Simulation summary

Formula, Space group, System, Theory, Remark, Highest Γ-point phonon frequency [cm-1]
RuCu3Al2, Cmmm, constrained to the NiCu3Al2 lattice, r²SCAN, without LO-TO splitting, 372
L12 Ni3Fe, Pm-3m, "-3% uniaxial strain along [110], other dimensions held", EAM (force field), without LO-TO splitting, 339